We ran r²SCAN on La2Cu7Zn2Al (P2/m, no. 10) and found that its E_hull is 2 meV/atom, its cohesive energy is 3.74 eV per atom, its electronic density of states at the Fermi level N(EF) is 0.49 per eV per atom, its γ_band is 13.7 mJ/(mol K²) and its density is 7.47 g/cm3.
When HfAg4 (I4/m) is calculated with r²SCAN, the E_hull is 57 meV/atom, the cohesive energy is 3.56 eV per atom, the electronic density of states at the Fermi level N(EF) is 0.23 per eV per atom, the γ_band is 2.65 mJ/(mol K²), the density is 11.44 g/cm3 and the spin-orbit-corrected formation energy per atom is 0.011 eV per atom.
We ran r²SCAN on Ca2NiSn8 (P4/mmm, no. 123) and found that its E_hull is 97 meV/atom, its cohesive energy is 3.41 eV per atom, its electronic density of states at the Fermi level N(EF) is 0.36 per eV per atom, its γ_band is 9.3 mJ/(mol K²), its density is 6.61 g/cm3 and its spin-orbit-corrected formation energy per atom is -0.240 eV per atom.
We ran r²SCAN on HoNi4As2 (P4_2/mnm, no. 136) and found that its E_hull is 2 meV/atom, its electronic density of states at the Fermi level N(EF) is 0.70 per eV per atom, its γ_band is 11.55 mJ/(mol K²) and its density is 9.49 g/cm3.
When YMnPdSi2 (I-4m2) is calculated with r²SCAN, the E_hull is 0.0 meV/atom, the cohesive energy is 4.99 eV per atom, the electronic density of states at the Fermi level N(EF) is 0.31 per eV per atom, the γ_band is 3.70 mJ/(mol K²) and the density is 6.00 g/cm3.
When CuMn5Se8 (F-43m) is calculated with r²SCAN, the E_hull is 17 meV/atom, the cohesive energy is 3.60 eV per atom, the electronic density of states at the Fermi level N(EF) is 0.38 per eV per atom, the γ_band is 12.6 mJ/(mol K²) and the density is 5.38 g/cm3.
When MgNiIr2 (C2/m, no. 12) is calculated with r²SCAN, the E_hull is 108 meV/atom, the cohesive energy is 5.30 eV per atom, the electronic density of states at the Fermi level N(EF) is 0.84 per eV per atom, the γ_band is 7.96 mJ/(mol K²), the density is 14.05 g/cm3 and the spin-orbit-corrected formation energy per atom is -0.153 eV per atom.
When Ti4Au2In5 (P2/m, no. 10) is calculated with r²SCAN, the E_hull is 46 meV/atom, the cohesive energy is 3.71 eV per atom, the electronic density of states at the Fermi level N(EF) is 0.44 per eV per atom, the γ_band is 11.4 mJ/(mol K²), the density is 8.95 g/cm3 and the spin-orbit-corrected formation energy per atom is -0.311 eV per atom.
We ran r²SCAN on ZrAlB4 (P6/mmm) and found that its E_hull is 82 meV/atom, its cohesive energy is 6.16 eV per atom, its electronic density of states at the Fermi level N(EF) is 0.19 per eV per atom, its γ_band is 2.64 mJ/(mol K²) and its density is 4.76 g/cm3.
When TiTaCr (Imma, no. 74) is calculated with r²SCAN, the E_hull is 186 meV/atom, the cohesive energy is 5.19 eV per atom, the electronic density of states at the Fermi level N(EF) is 1.21 per eV per atom, the γ_band is 8.58 mJ/(mol K²), the density is 9.53 g/cm3 and the spin-orbit-corrected formation energy per atom is 0.177 eV per atom.
When MnGaSn (I4/mmm, no. 139) is calculated with r²SCAN, the E_hull is 77 meV/atom, the cohesive energy is 3.19 eV per atom, the electronic density of states at the Fermi level N(EF) is 0.45 per eV per atom, the γ_band is 3.15 mJ/(mol K²), the density is 7.13 g/cm3 and the spin-orbit-corrected formation energy per atom is -0.079 eV per atom.
We ran r2SCAN+rVV10 on Y4Bi3P (Cmmm) and found that its E_hull is 61 meV/atom, its cohesive energy is 4.84 eV per atom, its electronic density of states at the Fermi level N(EF) is 0.13 per eV per atom, its γ_band is 2.40 mJ/(mol K²), its density is 7.28 g/cm3 and its spin-orbit-corrected formation energy per atom is -1.257 eV per atom.
We ran r²SCAN on ScPd2Si (Pnma, no. 62) and found that its E_hull is 0.0 meV/atom, its cohesive energy is 5.18 eV per atom, its electronic density of states at the Fermi level N(EF) is 0.41 per eV per atom, its γ_band is 3.84 mJ/(mol K²) and its density is 7.40 g/cm3.
When Pd7CuP2 (I4/mmm) is calculated with r²SCAN, the E_hull is 53 meV/atom, the cohesive energy is 4.32 eV per atom, the electronic density of states at the Fermi level N(EF) is 0.45 per eV per atom, the γ_band is 10.6 mJ/(mol K²) and the density is 9.78 g/cm3.
When LaCu5Al7 (Imm2, no. 44) is calculated with r²SCAN, the E_hull is 12 meV/atom, the cohesive energy is 4.09 eV per atom, the electronic density of states at the Fermi level N(EF) is 0.25 per eV per atom, the γ_band is 7.5 mJ/(mol K²) and the density is 5.44 g/cm3.
We ran r²SCAN on Sc2Co2Ga3 (C2/m) and found that its E_hull is 54 meV/atom, its cohesive energy is 4.19 eV per atom, its electronic density of states at the Fermi level N(EF) is 0.47 per eV per atom, its γ_band is 7.70 mJ/(mol K²) and its density is 6.44 g/cm3.
We ran r2SCAN+U on Ag3NpI2Br6 (C2/m, no. 12) and found that its E_hull is 36 meV/atom, its electronic density of states at the Fermi level N(EF) is 0.48 per eV per atom, its γ_band is 13.4 mJ/(mol K²), its density is 5.62 g/cm3 and its density of states at the Fermi level with spin-orbit coupling is 0.56 per eV per atom.
We ran r²SCAN on LaCu2GeSi (I4mm, no. 107) and found that its E_hull is 0.0 meV/atom, its cohesive energy is 4.66 eV per atom, its electronic density of states at the Fermi level N(EF) is 0.29 per eV per atom, its γ_band is 3.40 mJ/(mol K²) and its density is 6.94 g/cm3.
When V4N3 (I4/mmm) is calculated with r²SCAN, the E_hull is 93 meV/atom, the cohesive energy is 5.87 eV per atom, the electronic density of states at the Fermi level N(EF) is 0.55 per eV per atom, the γ_band is 9.03 mJ/(mol K²) and the density is 6.16 g/cm3.
We ran r²SCAN on Sr6FeIr2O12 (C2/m, no. 12) and found that its E_hull is 0.0 meV/atom, its cohesive energy is 5.36 eV per atom, its electronic density of states at the Fermi level N(EF) is 0.07 per eV per atom, its γ_band is 3.6 mJ/(mol K²), its density is 6.65 g/cm3 and its spin-orbit-corrected formation energy per atom is -2.333 eV per atom.
We ran r²SCAN on CaRhPtGa2 (P4/nmm, no. 129) and found that its E_hull is 0.0 meV/atom, its cohesive energy is 4.67 eV per atom, its electronic density of states at the Fermi level N(EF) is 0.37 per eV per atom, its γ_band is 4.35 mJ/(mol K²), its density is 8.60 g/cm3 and its spin-orbit-corrected formation energy per atom is -0.876 eV per atom.
When Ta2NbPt3 (Pmma, no. 51) is calculated with r²SCAN, the E_hull is 4 meV/atom, the cohesive energy is 7.26 eV per atom, the electronic density of states at the Fermi level N(EF) is 0.47 per eV per atom, the γ_band is 6.66 mJ/(mol K²), the density is 17.82 g/cm3 and the spin-orbit-corrected formation energy per atom is -0.696 eV per atom.
When Ca2MnZn3Ge4 (P-4m2) is calculated with r²SCAN, the E_hull is 19 meV/atom, the cohesive energy is 3.14 eV per atom, the electronic density of states at the Fermi level N(EF) is 0.14 per eV per atom, the γ_band is 3.3 mJ/(mol K²) and the density is 5.39 g/cm3.
We ran r²SCAN on Mg6RhPd5 (Cmmm, no. 65) and found that its E_hull is 0.0 meV/atom, its cohesive energy is 3.72 eV per atom, its electronic density of states at the Fermi level N(EF) is 0.31 per eV per atom, its γ_band is 8.8 mJ/(mol K²) and its density is 7.00 g/cm3.
When BaScSb (I4/mmm) is calculated with r2SCAN+rVV10, the E_hull is 52 meV/atom, the cohesive energy is 4.07 eV per atom, the electronic density of states at the Fermi level N(EF) is 0.64 per eV per atom, the γ_band is 4.53 mJ/(mol K²), the density is 5.16 g/cm3 and the spin-orbit-corrected formation energy per atom is -0.988 eV per atom.
We ran r²SCAN on ZrPd5Sn (P4/mmm, no. 123) and found that its E_hull is 30 meV/atom, its cohesive energy is 4.89 eV per atom, its electronic density of states at the Fermi level N(EF) is 0.26 per eV per atom, its γ_band is 4.20 mJ/(mol K²), its density is 10.15 g/cm3 and its spin-orbit-corrected formation energy per atom is -0.676 eV per atom.
When Ti4VRh3 (P4/mmm, no. 123) is calculated with r²SCAN, the E_hull is 38 meV/atom, the cohesive energy is 5.61 eV per atom, the electronic density of states at the Fermi level N(EF) is 0.89 per eV per atom, the γ_band is 16.80 mJ/(mol K²) and the density is 7.71 g/cm3.
When Zr2N (P4_2/mnm, no. 136) is calculated with r²SCAN, the E_hull is 0.0 meV/atom, the cohesive energy is 6.77 eV per atom, the electronic density of states at the Fermi level N(EF) is 0.44 per eV per atom, the γ_band is 3.09 mJ/(mol K²) and the density is 6.74 g/cm3.
When RuZnP (Pnma) is calculated with r²SCAN, the E_hull is 57 meV/atom, the cohesive energy is 4.12 eV per atom, the electronic density of states at the Fermi level N(EF) is 0.31 per eV per atom, the γ_band is 2.19 mJ/(mol K²) and the density is 7.80 g/cm3.
When ScHf2ZrP4 (P2/m, no. 10) is calculated with r²SCAN, the E_hull is 31 meV/atom, the cohesive energy is 6.01 eV per atom, the electronic density of states at the Fermi level N(EF) is 0.38 per eV per atom, the γ_band is 7.12 mJ/(mol K²), the density is 7.04 g/cm3 and the spin-orbit-corrected formation energy per atom is -1.508 eV per atom.
When Ca2PdSn3 (Cm, no. 8) is calculated with r²SCAN, the E_hull is 54 meV/atom, the cohesive energy is 3.66 eV per atom, the electronic density of states at the Fermi level N(EF) is 0.35 per eV per atom, the γ_band is 5.04 mJ/(mol K²), the density is 5.91 g/cm3 and the spin-orbit-corrected formation energy per atom is -0.652 eV per atom.
When CaC6 (P63/mmc) is calculated with r²SCAN, the E_hull is 36 meV/atom, the cohesive energy is 6.89 eV per atom, the electronic density of states at the Fermi level N(EF) is 0.21 per eV per atom, the γ_band is 3.43 mJ/(mol K²) and the density is 2.58 g/cm3.